Simulation summary

formula, symmetry, system, method, result
ZnCuBaGe2, "I-4m2, #119", -, HSE, density of states within about 0.2 eV of the Fermi energy 0.239 states/eV per atom; Hill-averaged shear modulus G_H 45.79 GPa; Hill Young's modulus E_H 110.5 GPa; elastic stiffness c11 118.8 GPa; elastic stiffness c12 31.18 GPa; elastic stiffness c13 39.64 GPa
MgAs2, "I4122, #98", +5.4% shear deformation between [110] and [001], PET-OMat-S+D3(BJ) (machine-learned potential), E(ε) − E(0) 4.457 meV per atom; shearing stress 1.089 GPa
Ni4MnGe, "C2/m, #12", "(100) surface, 7.5 Å thick film", GGA-PBEsol, density of states within about 0.2 eV of the Fermi energy 0.915 states/eV per atom; spin polarization ratio near the Fermi energy 2.40 %; maximum spin magnetic moment on a single atom 2.934 Bohr magnetons
SnZn2Mg6, "Immm, #71", -, r²SCAN, calculated SOC-corrected band gap 0.00 eV
Ca5P3H, P63/mcm, -, r²SCAN+rVV10, density 2.56 g/cc; E_hull (compound itself excluded from the hull) -54 meV per atom; atomization energy per atom 3.95 eV per atom
Ga2Tl2Se3S, "C2/c, #15", -, r²SCAN, B_0 24 GPa
Ag3InGeO5, Amm2, -, r²SCAN, density 7.27 g/cc; E_hull (compound itself excluded from the hull) 34 meV per atom; atomization energy per atom 3.97 eV per atom
CuSb2Xe4F20, "I-4, #82", -, r²SCAN+rVV10, Cu RMS displacement per axis at 298 K 0.132 angstrom; Sb RMS displacement per axis at 298 K 0.163 angstrom; Xe RMS displacement per axis at 298 K 0.150 angstrom; F RMS displacement per axis at 298 K 0.220 angstrom